Calculated properties

Chevrel-phase MgMo3Se4 [P-1, #2]
functional: r2SCAN
electrons per atom (filled shells, Mo 4d): 5.2
band centre from the valence band top (filled shells, Mo 4d): -2.44 eV
electrons per atom (filled shells, Se 4p): 4.6
band centre from the valence band top (filled shells, Se 4p): -3.52 eV